| crystal | symmetry | functional | Reuss bulk modulus at 300 K by HSE06 [GPa] |
|---|---|---|---|
| TmMoO4 (thulium molybdenum oxide) | C2/c, no. 15 | hybrid HSE06, Reuss's bound at 300 K | 160.1 |
| PtGeO4 | P2/m, no. 10 | hybrid HSE06, Reuss's bound at 300 K | 262.5 |